Simulation summary

* AuH2Na (#166): r²SCAN elastic constant (C11) 28.2 GPa, elastic constant (C12) 13.6 GPa, elastic constant (C13) 18.8 GPa, elastic constant (C33) 61.7 GPa, elastic constant (C44) 9.6 GPa, elastic constant (C14) -1.9 GPa
* Bi2Ge2S5 (#164): r²SCAN+rVV10 elastic constant (C11) 107 GPa, elastic constant (C12) 26.7 GPa, elastic constant (C13) 22.6 GPa, elastic constant (C33) 49.6 GPa, elastic constant (C44) 22.3 GPa, elastic constant (C14) -9.6 GPa
* Ge3I5La6 (#12): r²SCAN+rVV10 elastic constant (C44) 23.3 GPa, elastic constant (C55) 10.9 GPa, elastic constant (C66) 17.1 GPa, elastic constant (C15) 3.8 GPa, elastic constant (C25) -4.2 GPa, elastic constant (C35) -3.5 GPa
* BaFe4LuO7 (#4): r²SCAN+U and HSE06 elastic constant (C11) 158 GPa, elastic constant (C12) 110 GPa, elastic constant (C13) 78.0 GPa, elastic constant (C22) 183 GPa, elastic constant (C23) 105 GPa, elastic constant (C33) 172 GPa
* AgCaSi3Sr (#69): r²SCAN elastic constant (C44) 29.1 GPa, elastic constant (C55) 64.2 GPa, elastic constant (C66) 36.0 GPa
* CoO7P2 (#2): r²SCAN+U elastic constant (C45) 4.6 GPa, elastic constant (C46) 10.4 GPa, elastic constant (C56) -5.5 GPa
* GaSb (R-3m): r²SCAN+rVV10 elastic constant (C11) 99.7 GPa, elastic constant (C12) 31.9 GPa, elastic constant (C13) 26.5 GPa, elastic constant (C33) 114 GPa, elastic constant (C44) 29.9 GPa, elastic constant (C14) -8.7 GPa
* C16H11OCl (#1): r²SCAN+rVV10 elastic constant (C44) 6.5 GPa, elastic constant (C55) 6.2 GPa, elastic constant (C66) 2.4 GPa, elastic constant (C14) 0.1 GPa, elastic constant (C15) -1.1 GPa, elastic constant (C16) -0.5 GPa
* AuMgPt2 (#123): r²SCAN elastic constant (C11) 230 GPa, elastic constant (C12) 157 GPa, elastic constant (C13) 145 GPa, elastic constant (C33) 233 GPa, elastic constant (C44) 79.0 GPa, elastic constant (C66) 96.4 GPa
* AuBi2Pt (#164): r²SCAN+rVV10 elastic constant (C11) 125 GPa, elastic constant (C12) 91.0 GPa, elastic constant (C13) 77.1 GPa, elastic constant (C33) 159 GPa, elastic constant (C44) 22.7 GPa, elastic constant (C14) 5.2 GPa
* Ca2In8Pd (#123): r²SCAN elastic constant (C11) 88.9 GPa, elastic constant (C12) 29.5 GPa, elastic constant (C13) 36.0 GPa, elastic constant (C33) 81.8 GPa, elastic constant (C44) 28.0 GPa, elastic constant (C66) 22.8 GPa
* Au4BaIn (#12): r²SCAN elastic constant (C11) 107 GPa, elastic constant (C12) 55.5 GPa, elastic constant (C13) 66.6 GPa, elastic constant (C22) 92.6 GPa, elastic constant (C23) 65.1 GPa, elastic constant (C33) 91.0 GPa